DFT results

With r2SCAN meta-GGA, we obtain for TiZrN2 [P-6m2, hexagonal] a unit cell volume of 43.14 Å³, a number of formula units Z of 1 and a volume per atom of 10.79 Å³.

With SCAN, we obtain for orthorhombic YF3 [Pnma] a unit cell volume (16 atoms) of 190.4 Å³.

With r2SCAN+rVV10, we obtain for Ga4Al2Te3S3 [Cmc21] a unit cell volume of 1257 Å³ and a number of formula units Z of 4.

Calculations on VGaO4 [Cmcm, orthorhombic] with DFT (PBEsol) yield a unit cell volume (24 atoms) of 276.6 Å³.

With SevenNet-l3i5 (machine-learned potential), we obtain for ZnHgTe2 [P3m1, trigonal] a unit cell volume of 132.6 Å³, a number of atoms in the cell of 4 and a volume per atom of 33.15 Å³.

Calculations on InPbTeI [R3m, rhombohedral] with r2SCAN+rVV10 yield a unit cell volume (hexagonal axes) of 444.5 Å³ and a number of atoms in the cell of 12.

Calculations on Al2Fe3Si4 [Cmcm, orthorhombic] with DFT (PBE) yield a unit cell volume of 450.0 Å³ and a number of atoms in the cell of 36.

With DFT (PBEsol), we obtain for GaInP2 [Pmn2_1, orthorhombic] a unit cell volume of 180.8 Å³ and a number of atoms in the cell of 8.

With SevenNet-0 (machine-learned potential), we obtain for ReK2I3Cl3 [Fmm2, orthorhombic] a unit cell volume of 1294 Å³ and a number of formula units Z of 4.

Calculations on Ir6Zn5Ge [Cmmm] with PET-MAD-S 1.6 (machine-learned potential) yield a unit cell volume of 325.1 Å³, a number of formula units Z of 2 and a volume per atom of 13.55 Å³.

With HSE06 hybrid DFT, we obtain for Cs2KYBr6 [Fm-3m] a unit cell volume (40 atoms) of 1669 Å³ and a volume per atom of 41.73 Å³.

Calculations on In2Pb3O5Se [P4/mmm, tetragonal] with DFT-LDA yield a unit cell volume of 180.2 Å³ and a number of atoms in the cell of 11.

Calculations on V2CSn [R-3m] with optB86b-vdW yield a unit cell volume (hexagonal axes, 12 atoms) of 163.5 Å³ and a volume per atom of 13.62 Å³.

With HSE06+D3, we obtain for Hf3Bi4S12 [C2/m, monoclinic] a unit cell volume (Z = 2) of 901.4 Å³.

Calculations on LuAsO3 [R3m, rhombohedral] with HSE06 hybrid DFT yield a unit cell volume (hexagonal axes, Z = 3) of 250.3 Å³.

With SevenNet-0 (machine-learned potential), we obtain for Zn2HgCdTe4 [Cm, monoclinic] a unit cell volume of 525.5 Å³ and a number of formula units Z of 2.

With r2SCAN meta-GGA, we obtain for Mo2Zr2Si [P-1, triclinic] a unit cell volume of 1439 Å³ and a number of atoms in the cell of 80.

With DFT (PBEsol), we obtain for HfTiNi6 [Cmmm] a unit cell volume of 191.1 Å³ and a number of formula units Z of 2.

With r2SCAN meta-GGA, we obtain for In2NbTi3 [P4/mmm, tetragonal] a unit cell volume of 111.4 Å³, a number of atoms in the cell of 6 and a volume per atom of 18.56 Å³.

Calculations on Y2PSe [P4/mmm, tetragonal] with r2SCAN meta-GGA yield a unit cell volume (4 atoms) of 93.16 Å³.

With DFT (PBEsol), we obtain for Cd5Ag [P4/mmm, tetragonal] a unit cell volume of 118.5 Å³, a number of formula units Z of 1 and a volume per atom of 19.75 Å³.

Calculations on Al4P3Sb [Amm2] with r2SCAN meta-GGA yield a unit cell volume of 360.6 Å³ and a number of formula units Z of 2.

With DFT (PBEsol), we obtain for GaY4As5 [Imm2, orthorhombic] a unit cell volume of 609.9 Å³ and a number of atoms in the cell of 20.

Calculations on Zn2AuCu5Y8 [I4/mmm, tetragonal] with r2SCAN meta-GGA yield a unit cell volume (Z = 2) of 689.1 Å³ and a volume per atom of 21.53 Å³.